With r²SCAN, we obtain for Sr2BiInO6 (R-3) a net magnetic moment of 0.00 μB/formula unit.
With HSEsol, we obtain for rhodochrosite (MnCO3) (R-3c) (remark: in its own antiferromagnetic order) a magnetic moment of 0.00 μB/formula unit.
With r²SCAN, we obtain for SrIr2B2 (Fddd) a total magnetic moment of 0.00 μB/formula unit.
Calculations on Ru2Ir2Co (R3m) with BEEF-vdW (remark: another spin order may be lower) yield a net magnetic moment of 1.63 μB/formula unit.
With r²SCAN, we obtain for Mg2ZnSe2S (Cmc2_1) a total magnetic moment per formula unit of 0.00 μB.
Calculations on Fe6Cu3PdMn2 (P4/mmm) with GGA-PBEsol (remark: doubtful; another spin order may be lower) yield a magnetic moment per formula unit of 11.05 μB.
With r²SCAN, we obtain for CuAu5 (Imm2) a total magnetic moment per formula unit of 0.00 μB.
With r2SCAN+U, we obtain for CuNi3O4 (Cmmm) (remark: the magnetic order is undecided) a magnetic moment of 0.00 μB/formula unit.
With HSE, we obtain for Eu2BeSiF2 (R3m) a magnetic moment of 14.00 μB/formula unit.
Calculations on orthorhombic CrVO4 (Cmcm) with r²SCAN yield a net magnetic moment of 0.00 μB per formula unit.
Calculations on RbLaS4 (P4/nbm) with HSE yield a magnetic moment of 0.00 μB per formula unit.
Calculations on PdGe2O6 (Pbcn) with HSE yield a magnetic moment of 0.00 μB/formula unit.
Calculations on NiBr2 (R-3m) with r2SCAN+rVV10 (remark: other calculations of this phase find no net moment) yield a magnetic moment of 2.00 μB per formula unit.
With r2SCAN+rVV10, we obtain for cubic perovskite CsEuCl3 a magnetic moment per formula unit of 7.0 μB.
Calculations on CaNi3(CO3)4 (R32) with r2SCAN+U (remark: the magnetic order is undecided) yield a total spin moment per formula unit of 2.0 μB.
With r²SCAN, we obtain for ZrIBr (Cm) a total magnetic moment per formula unit of 0.00 μB.
Calculations on Cs4B6Sb11 (R3) with HSE yield a total spin moment of 0.00 μB/formula unit.
Calculations on CrRuP4 (P2/m) with r²SCAN yield a magnetic moment per formula unit of 0.00 μB.
With r2SCAN+rVV10, we obtain for SmTaO4 (Cmc2_1) (remark: 4f moments left out) a magnetic moment of 0.00 μB per formula unit.
Calculations on SrSiOS2 (P2_1/c) with r²SCAN yield a net moment per formula unit of 0.00 μB.
With PBE+U, we obtain for La4TiCr2O12 (R-3) a total magnetic moment per formula unit of 0.00 μB.
With r²SCAN, we obtain for VTlH (Pmm2) a total spin moment per formula unit of 0.02 μB.
Calculations on LiMgMnF6 (C2/c) with PBE+U (remark: another spin order may be lower) yield a net magnetic moment of 4.00 μB/formula unit.
Calculations on MgIr3(SO4)6 (R3) with r²SCAN yield a net magnetic moment of 1.00 μB/formula unit.